Computed values

We ran r²SCAN+rVV10 on SnSiP2 in Cm, #8 and found that its cell volume is 566.4 Å³ and its number of formula units Z is 6.
We ran PET-OMat-S (machine-learned potential) on Al2Ga2PN3 in Fmm2, #42 and found that its cell volume (Z = 4) is 422.9 Å³.
We ran PBEsol on Sn2GaCd in P4/mmm, #123 and found that its cell volume (Z = 1) is 92.65 Å³.
When PdIr in P4/mmm, #123 is calculated with N12, the cell volume is 28.73 Å³ and the number of atoms in the cell is 2.
We ran r2SCAN on Na2Ge2O5 in Ima2, #46 and found that its cell volume is 389.2 Å³ and its number of atoms in the cell is 36.
We ran AM05+U on TiSnSr2O6 in P4/mmm, #123 and found that its cell volume is 128.1 Å³ and its number of atoms in the cell is 10.
We ran r²SCAN+rVV10 on GaAuSe2 in Cc, #9 and found that its cell volume (16 atoms) is 380.6 Å³ and its volume per atom is 23.79 Å³.
We ran r²SCAN+rVV10+SOC on ZnPb3STeSe2 in Amm2, #38 and found that its cell volume is 457.5 Å³ and its number of atoms in the cell is 16.
When CoNiB2 in P21/m is calculated with r2SCAN, the cell volume (8 atoms) is 62.00 Å³.
We ran r2SCAN on high tridymite (SiO2) and found that its cell volume (Z = 4) is 202.7 Å³.
We ran r2SCAN on VSc3N4 in P63/mmc, #194 and found that its cell volume is 168.6 Å³ and its number of formula units Z is 2.
When MoSnO4 in Pnma, #62 is calculated with r2SCAN, the cell volume is 455.8 Å³ and the number of formula units Z is 4.
When alpha-Sc is calculated with r2SCAN, the cell volume is 49.82 Å³ and the number of atoms in the cell is 2.
We ran PBEsol on PdAu3 in P63/mmc, #194 and found that its cell volume (Z = 2) is 130.9 Å³.
When AgAuBaGe2 in I-4m2, #119 is calculated with r²SCAN+SOC, the cell volume (10 atoms) is 227.4 Å³.
When Bi2O3 in P21212, #18 is calculated with r2SCAN, the cell volume is 1084 Å³ and the number of atoms in the cell is 60.